[r²SCAN] CaF2-type PtGa2: energy above hull (E_hull) = 0.0 meV/atom, cohesive energy = 4.42 eV atom⁻¹, DOS(EF) = 0.36 per eV per atom, bare Sommerfeld coefficient = 2.52 mJ/(mol K²), crystal density = 10.63 g/cm3, DFT+SOC formation energy = -0.618 eV atom⁻¹
[r²SCAN] Hf4AuPN2 in P-6m2: energy above hull (E_hull) = 111 meV/atom, cohesive energy = 6.59 eV atom⁻¹, DOS(EF) = 0.27 per eV per atom, bare Sommerfeld coefficient = 5.04 mJ/(mol K²), crystal density = 13.23 g/cm3, DFT+SOC formation energy = -1.372 eV atom⁻¹
[r²SCAN] Ba3Ca2Au4 in C2/m, monoclinic: energy above hull (E_hull) = 74 meV/atom, cohesive energy = 3.35 eV atom⁻¹, DOS(EF) = 0.81 per eV per atom, bare Sommerfeld coefficient = 17.19 mJ/(mol K²), crystal density = 7.19 g/cm3, DFT+SOC formation energy = -0.686 eV atom⁻¹
[r²SCAN] Hf2CuIn in I4/mmm, tetragonal: energy above hull (E_hull) = 61 meV/atom, cohesive energy = 4.95 eV atom⁻¹, DOS(EF) = 0.54 per eV per atom, bare Sommerfeld coefficient = 5.04 mJ/(mol K²), crystal density = 11.76 g/cm3, DFT+SOC formation energy = -0.199 eV atom⁻¹
[r²SCAN] Co4Ga3Al in P4/mmm, tetragonal: energy above hull (E_hull) = 0.0 meV/atom, cohesive energy = 4.15 eV atom⁻¹, DOS(EF) = 0.30 per eV per atom, bare Sommerfeld coefficient = 5.60 mJ/(mol K²), crystal density = 8.48 g/cm3
[r²SCAN] YNi2Al9 in I4_1/amd, tetragonal: energy above hull (E_hull) = 81 meV/atom, cohesive energy = 4.18 eV atom⁻¹, DOS(EF) = 0.44 per eV per atom, bare Sommerfeld coefficient = 12.5 mJ/(mol K²), crystal density = 3.96 g/cm3
[r²SCAN] AgCuPtO4 in C2/m, monoclinic: energy above hull (E_hull) = 12 meV/atom, cohesive energy = 3.95 eV atom⁻¹, DOS(EF) = 0.17 per eV per atom, bare Sommerfeld coefficient = 2.87 mJ/(mol K²), crystal density = 8.50 g/cm3, DFT+SOC formation energy = -0.560 eV atom⁻¹
[r2SCAN+rVV10] Ba2Ag4BiAs3 in P-4m2, tetragonal: energy above hull (E_hull) = 40 meV/atom, cohesive energy = 3.43 eV atom⁻¹, DOS(EF) = 0.27 per eV per atom, bare Sommerfeld coefficient = 6.3 mJ/(mol K²), crystal density = 7.77 g/cm3, DFT+SOC formation energy = -0.542 eV atom⁻¹
[r²SCAN] PdTeSe in Pmn2_1, orthorhombic: energy above hull (E_hull) = 46 meV/atom, cohesive energy = 3.25 eV atom⁻¹, DOS(EF) = 0.44 per eV per atom, bare Sommerfeld coefficient = 3.12 mJ/(mol K²), crystal density = 7.42 g/cm3, DFT+SOC formation energy = -0.277 eV atom⁻¹
[r²SCAN] Pd6AuIn2 in C2/m, monoclinic: energy above hull (E_hull) = 50 meV/atom, cohesive energy = 4.05 eV atom⁻¹, DOS(EF) = 0.39 per eV per atom, bare Sommerfeld coefficient = 8.37 mJ/(mol K²), crystal density = 12.09 g/cm3, DFT+SOC formation energy = -0.407 eV atom⁻¹
[r²SCAN] Ni2RhZn6 in P-3m1, trigonal: energy above hull (E_hull) = 88 meV/atom, cohesive energy = 2.83 eV atom⁻¹, DOS(EF) = 0.49 per eV per atom, bare Sommerfeld coefficient = 10.44 mJ/(mol K²), crystal density = 8.86 g/cm3
[r²SCAN] NiCu4Au5 in P4/mmm, tetragonal: energy above hull (E_hull) = 28 meV/atom, cohesive energy = 3.75 eV atom⁻¹, DOS(EF) = 0.35 per eV per atom, bare Sommerfeld coefficient = 8.1 mJ/(mol K²), crystal density = 14.97 g/cm3, DFT+SOC formation energy = -0.035 eV atom⁻¹
[r²SCAN] LaMg11In in C2/m, monoclinic: energy above hull (E_hull) = 10 meV/atom, cohesive energy = 2.05 eV atom⁻¹, DOS(EF) = 0.37 per eV per atom, bare Sommerfeld coefficient = 11.3 mJ/(mol K²), crystal density = 2.78 g/cm3
[r²SCAN] RuRh2Au in P4/mmm, tetragonal: energy above hull (E_hull) = 78 meV/atom, cohesive energy = 5.08 eV atom⁻¹, DOS(EF) = 0.87 per eV per atom, bare Sommerfeld coefficient = 8.20 mJ/(mol K²), crystal density = 14.33 g/cm3, DFT+SOC formation energy = 0.063 eV atom⁻¹
[r²SCAN] PtAuZn2 in Pmm2, orthorhombic: energy above hull (E_hull) = 30 meV/atom, cohesive energy = 3.41 eV atom⁻¹, DOS(EF) = 0.25 per eV per atom, bare Sommerfeld coefficient = 2.40 mJ/(mol K²), crystal density = 14.61 g/cm3, DFT+SOC formation energy = -0.389 eV atom⁻¹
[r²SCAN] Zr4IrN2 in Cmcm, orthorhombic: energy above hull (E_hull) = 22 meV/atom, cohesive energy = 7.08 eV atom⁻¹, DOS(EF) = 0.41 per eV per atom, bare Sommerfeld coefficient = 6.72 mJ/(mol K²), crystal density = 8.89 g/cm3, DFT+SOC formation energy = -1.444 eV atom⁻¹
[r²SCAN] YAgAs2 in Pnma, orthorhombic: energy above hull (E_hull) = 44 meV/atom, cohesive energy = 4.05 eV atom⁻¹, DOS(EF) = 0.12 per eV per atom, bare Sommerfeld coefficient = 1.12 mJ/(mol K²), crystal density = 6.97 g/cm3
[r²SCAN] AcPd2Al3 in P6/mmm: energy above hull (E_hull) = 0.0 meV/atom, cohesive energy = 4.57 eV atom⁻¹, DOS(EF) = 0.42 per eV per atom, bare Sommerfeld coefficient = 5.94 mJ/(mol K²), crystal density = 7.43 g/cm3, DFT+SOC formation energy = -0.819 eV atom⁻¹
[r²SCAN] Al8Ge in I4/mmm, tetragonal: energy above hull (E_hull) = 68 meV/atom, cohesive energy = 3.56 eV atom⁻¹, DOS(EF) = 0.37 per eV per atom, bare Sommerfeld coefficient = 7.74 mJ/(mol K²), crystal density = 3.30 g/cm3
[r²SCAN] Zr3Rh2PdZn2Al in Amm2, orthorhombic: energy above hull (E_hull) = 6 meV/atom, cohesive energy = 5.04 eV atom⁻¹, DOS(EF) = 0.74 per eV per atom, bare Sommerfeld coefficient = 15.66 mJ/(mol K²), crystal density = 8.06 g/cm3
[r²SCAN] Pd9CuGa2 in P4/mmm: energy above hull (E_hull) = 63 meV/atom, cohesive energy = 4.18 eV atom⁻¹, DOS(EF) = 0.95 per eV per atom, bare Sommerfeld coefficient = 26.9 mJ/(mol K²), crystal density = 11.09 g/cm3
[r2SCAN+rVV10] AmOBr3 in C2/m: energy above hull (E_hull) = 238 meV/atom, cohesive energy = 3.44 eV atom⁻¹, DOS(EF) = 0.63 per eV per atom, bare Sommerfeld coefficient = 7.40 mJ/(mol K²), crystal density = 6.08 g/cm3, DFT+SOC formation energy = -1.543 eV atom⁻¹
[r²SCAN] YNiGa2 in Cmmm, orthorhombic: energy above hull (E_hull) = 0.0 meV/atom, cohesive energy = 4.32 eV atom⁻¹, DOS(EF) = 0.45 per eV per atom, bare Sommerfeld coefficient = 4.24 mJ/(mol K²), crystal density = 6.69 g/cm3
[r2SCAN+rVV10] Rb2CrU2S6 in C2/m, monoclinic: energy above hull (E_hull) = 64 meV/atom, cohesive energy = 4.82 eV atom⁻¹, DOS(EF) = 0.27 per eV per atom, bare Sommerfeld coefficient = 7.0 mJ/(mol K²), crystal density = 4.80 g/cm3